Calculated properties

| formula | symmetry | method | result |
|---|---|---|---|
| lanthanum bismuth selenide La₃BiSe₆ | Cmc2₁, #36 | r²SCAN | hydrostatic piezoelectric coefficient 9.2 pC/N; least principal strain coefficient in a field along the polar axis -2.3 pC/N; largest piezoelectric shear coefficient 13.9 pC/N; largest coupling of a shear thickness vibration 2.0 % |
| K₂ZnSi₂O₆ | C222₁, #20 | r²SCAN | hydrostatic piezoelectric coefficient 0.0 pC/N; largest piezoelectric shear coefficient 6.6 pC/N; largest coupling of a shear thickness vibration 1.8 % |